| Compound | Symmetry | System | Functional | Result |
|---|---|---|---|---|
| stannite CZTS | - | Ge replacing Zn, on 1 of 4 sublattice sites | HSE | calculated maximum bandgap in the neighbourhood of the Fermi energy 0.677 eV; calculated E$_{LUMO}$ − E$_{HOMO}$ 0.677 eV |
| cubic Ge$_{3}$Cl$_{8}$ | F$\bar{4}$3c | at 4 gigapascals | rVV10 | average electron effective mass 0.86 m₀ |